[DFT (PBEsol)] Re6Fe6AlGa3 intermetallic (Fmm2): cell volume = 839.3 Å³, number of formula units Z = 4
[DFT (r2SCAN)] Zr2GeN4 (P4_2/nmc): unit cell volume (56 atoms) = 698.3 Å³, volume per atom = 12.47 Å³